{"compound": "orthorhombic GeHfRu", "space_group": "No. 46", "method": "PET-OMat-S (machine-learned potential)", "cell volume V (Z = 12) [Å³]": 590.8, "volume per atom [Å³]": 16.41}
{"compound": "BaTeWO6", "space_group": "P3", "method": "GGA-PBEsol", "cell volume V (9 atoms) [Å³]": 144.8}
{"compound": "monoclinic Au5CdPd6", "space_group": "No. 10", "method": "GGA-PBEsol", "cell volume V (Z = 1) [Å³]": 189.9}
{"compound": "hexagonal CInTi2", "space_group": "No. 194", "method": "GGA-PBEsol", "cell volume V (Z = 2) [Å³]": 117.3}
{"compound": "tetragonal Ca2Ga3Hg4Mg", "space_group": "No. 115", "method": "GGA-PBEsol", "cell volume V (Z = 1) [Å³]": 224.6, "volume per atom [Å³]": 22.46}
{"compound": "monoclinic Mo2S2Se4W", "space_group": "No. 8", "method": "GFN1-xTB (tight binding)", "cell volume V [Å³]": 335.4, "number of atoms in the cell": 18}
{"compound": "monoclinic CaPd2Sn3", "space_group": "No. 12", "method": "r²SCAN", "cell volume V [Å³]": 817.9, "number of atoms in the cell": 36}
{"compound": "gold (Au)", "method": "GGA-PBEsol", "cell volume V (4 atoms) [Å³]": 67.95}
{"compound": "monoclinic Ba2CuO6Te", "space_group": "No. 12", "method": "vdW-DF3-opt2", "cell volume V (40 atoms) [Å³]": 572.0, "volume per atom [Å³]": 14.30}
{"compound": "rhombohedral HfN2Ti", "space_group": "No. 160", "method": "PET-MAD-S 1.6 (machine-learned potential)", "cell volume V (hexagonal axes, 12 atoms) [Å³]": 159.7}
{"compound": "CdZnSSe", "space_group": "Pmm2", "method": "GGA-PBE", "cell volume V [Å³]": 99.05, "number of formula units Z": 1}
{"compound": "ThNi8BeSi4", "space_group": "Cc", "method": "r²SCAN", "cell volume V [Å³]": 677.6, "number of formula units Z": 4}
{"compound": "monoclinic B4Fe5Mn2Ni", "space_group": "No. 6", "method": "PET-OMat-S (machine-learned potential)", "cell volume V (Z = 1) [Å³]": 107.8, "volume per atom [Å³]": 8.982}
{"compound": "cubic GaPd", "space_group": "No. 221", "method": "r2SCAN+rVV10", "cell volume V [Å³]": 28.94, "number of atoms in the cell": 2}
{"compound": "hexagonal AlBN2", "space_group": "No. 187", "method": "r2SCAN+rVV10", "cell volume V [Å³]": 48.87, "number of formula units Z": 1, "volume per atom [Å³]": 12.22}
{"compound": "InNaO", "space_group": "P4/mmm", "method": "GGA-PBEsol", "cell volume V [Å³]": 49.64, "number of atoms in the cell": 3}
{"compound": "tetragonal FeTi6Zn", "space_group": "No. 139", "method": "r²SCAN", "cell volume V (16 atoms) [Å³]": 253.3}
{"compound": "orthorhombic Cu3O7PbTe", "space_group": "No. 62", "method": "r²SCAN", "cell volume V (48 atoms) [Å³]": 589.0}
{"compound": "Ti3Fe2Zn", "space_group": "P4/mmm", "method": "MACE-MPA-0 (machine-learned potential)", "cell volume V [Å³]": 83.04, "number of atoms in the cell": 6, "volume per atom [Å³]": 13.84}
{"compound": "hexagonal MoSiZr", "space_group": "No. 189", "method": "MACE-MPA-0 (machine-learned potential)", "cell volume V [Å³]": 151.4, "number of atoms in the cell": 9, "volume per atom [Å³]": 16.82}
{"compound": "rhombohedral Bi3SbTe6", "space_group": "No. 160", "method": "MACE-MPA-0+D3(BJ) (machine-learned potential)", "cell volume V (hexagonal axes) [Å³]": 999.0, "number of atoms in the cell": 30}
{"compound": "rhombohedral B6MoNb2", "space_group": "No. 166", "method": "r²SCAN", "cell volume V (hexagonal axes) [Å³]": 244.9, "number of formula units Z": 3}
{"compound": "hexagonal K2O3Os", "space_group": "No. 176", "method": "r²SCAN", "cell volume V (12 atoms) [Å³]": 256.6}
{"compound": "monoclinic Nb3Ti7", "space_group": "No. 12", "method": "GGA-PBEsol", "cell volume V (Z = 2) [Å³]": 334.9, "volume per atom [Å³]": 16.74}
{"compound": "rhombohedral KN2Ta", "space_group": "No. 166", "method": "r2SCAN+rVV10", "cell volume V (hexagonal axes) [Å³]": 162.5, "number of formula units Z": 3}
{"compound": "SrCaTi2O6", "space_group": "Fm-3m", "method": "GGA-PBEsol", "cell volume V [Å³]": 463.1, "number of atoms in the cell": 40}
{"compound": "rhombohedral C2V3", "space_group": "No. 166", "method": "r²SCAN", "cell volume V (hexagonal axes, 15 atoms) [Å³]": 150.8, "volume per atom [Å³]": 10.05}
{"compound": "CrRh5", "space_group": "P-62m", "method": "GGA-PBEsol", "cell volume V [Å³]": 78.80, "number of formula units Z": 1}
{"compound": "InAl3P2As2", "space_group": "P3m1", "method": "GFN1-xTB (tight binding)", "cell volume V (8 atoms) [Å³]": 181.3, "volume per atom [Å³]": 22.67}
{"compound": "tetragonal AlGaLa", "space_group": "No. 109", "method": "r²SCAN", "cell volume V (Z = 4) [Å³]": 294.4}
{"compound": "orthorhombic caesium tetrachloropalladate(II) (Cs2PdCl4)", "space_group": "No. 71", "method": "HSEsol", "cell volume V (Z = 2) [Å³]": 620.3, "volume per atom [Å³]": 44.31}
{"compound": "beta-indium(II) selenide", "method": "PBE+D3", "cell volume V (Z = 4) [Å³]": 240.9, "volume per atom [Å³]": 30.12}